Formula  Space group  Functional  Result
orthorhombic Cs2InGaH4  Amm2, No. 38  PET-OMAD-S+D3(BJ) (machine-learned potential)  volume of the conventional unit cell (16 atoms) 350.3 Å³
tetragonal WGeSi  I4mm, No. 107  rev-vdW-DF2  volume of the conventional unit cell 87.64 Å³; number of formula units Z 2
PbF2  Fm-3m  hybrid DFT (HSE06)  volume of the conventional unit cell (12 atoms) 211.0 Å³
orthorhombic TaNbN2  Imm2, No. 44  SevenNet-l3i5 (machine-learned potential)  volume of the conventional unit cell 88.28 Å³; number of atoms in the cell 8
triclinic HfZnGa11As13  P1, No. 1  r2SCAN+rVV10  volume of the conventional unit cell (26 atoms) 595.4 Å³
monoclinic CdHgSe2  Cm, No. 8  DFT (PBEsol)  volume of the conventional unit cell 456.0 Å³; number of formula units Z 4
orthorhombic Rb4Tl2PbHg8CdS16  F222, No. 22  r2SCAN+rVV10  volume of the conventional unit cell 3593 Å³; number of atoms in the cell 128
cubic YNi2In  Fm-3m, No. 225  DFT (r2SCAN)  volume of the conventional unit cell (16 atoms) 269.4 Å³
monoclinic Nb2V2C3  C2/m, No. 12  PET-OMat-S (machine-learned potential)  volume of the conventional unit cell (Z = 2) 161.7 Å³; volume per atom 11.55 Å³
In6Se7  P21/m  PET-MAD-S 1.6 (machine-learned potential)  volume of the conventional unit cell 683.1 Å³; number of atoms in the cell 26
SnSi5  I-4m2  LAK  volume of the conventional unit cell (Z = 2) 273.2 Å³
hexagonal Ga2GeN  P63/mmc, No. 194  MACE-MPA-0 (machine-learned potential)  volume of the conventional unit cell 118.5 Å³; number of formula units Z 2